Computed values

r2SCAN meta-GGA predicts that Co3MnP4 (Pm, no. 6) has a K_0 of 193 GPa.

r2SCAN meta-GGA predicts that BiPt2Te3 (P-3m1) has a K_0 of 53 GPa.

MACE-MPA-0 (machine-learned potential) predicts that GaCo3Sc2 (R-3m, no. 166) has a K_0 of 124 GPa.

r2SCAN meta-GGA gives Au2AgCu (P4/mmm, no. 123) a K_0 of 139 GPa.

r2SCAN meta-GGA gives HgAgZr (Pnma, no. 62) a K_0 of 102 GPa.

DFT (PBEsol) predicts that SnPbNa2Cl6 (R3, no. 146) has a K_0 of 20 GPa.

r2SCAN+rVV10 gives Na2AgSb2 (C2/m) a K_0 of 35 GPa.

SevenNet-l3i5 (machine-learned potential) predicts that BaB2HfO6 (R-3c) has a K_0 of 90 GPa.

r2SCAN meta-GGA predicts that wurtzite-stannite HgCu2SiSe4 has a K_0 of 66 GPa.

r2SCAN meta-GGA gives AlIr4Ta3 (P4/mmm, no. 123) a K_0 of 286 GPa.

r2SCAN+rVV10 gives La5Te5S2 (C2/m, no. 12) a K_0 of 55 GPa.

r2SCAN meta-GGA gives Mo6TmSe8 (R-3, no. 148) a K_0 of 82 GPa.

As measured, SnO2 (P42/mnm) has a bulk modulus of 203 GPa (polycrystal, 293 K, adiabatic). DFT (PBEsol) predicts that stannic oxide (SnO2) (Pbca, no. 61) has a K_0 of 166 GPa.

r2SCAN meta-GGA gives elpasolite GdNaRb2F6 a K_0 of 40 GPa.

r2SCAN meta-GGA gives Sc2SrO (R-3m, no. 166) a K_0 of 55 GPa.

r2SCAN+rVV10 predicts that Bi4Ni2Mg (Cmcm, no. 63) has a K_0 of 42 GPa.